Computed values

Compound; Space group; Theory; Remark; Result
NaLi₂MoF₆; R3̄, no. 148; HSE; another spin order may be lower; net moment 3.0 μB/formula unit
Ga2VBr8; C2/m; r2SCAN+U+rVV10; -; total magnetic moment per formula unit 0.00 μB
Ho6RhSb2; P-62m; r2SCAN+rVV10; 4f moments left out; net magnetic moment 3.22 μB/formula unit
NiRhF₆; R3̄, no. 148; sX-LDA; -; magnetic moment 3.00 μB/formula unit
CaMn₂As₂; P4/nmm, no. 129; GGA-PBEsol; not the ground state; total magnetic moment 6.06 μB per formula unit
W3O8; Cmmm; r²SCAN; -; total magnetic moment 0.00 μB/formula unit
CuBe₄O₅; Imma, no. 74; r2SCAN+U; -; magnetic moment 0.00 μB/formula unit
NiCo₄; I4/m, no. 87; r²SCAN; -; total magnetic moment per formula unit 8.04 μB
AlSiCN; P3m1, no. 156; r²SCAN; -; net moment per formula unit 0.00 μB
Fe₂CoNi; P2/m, no. 10; GGA-PBE; -; net moment 7.65 μB/formula unit
Pb₂NiO₃F; P4/nmm, no. 129; LDA; -; net magnetic moment 0.00 μB per formula unit
LaZn; Pnma; r²SCAN; -; total spin moment per formula unit 0.00 μB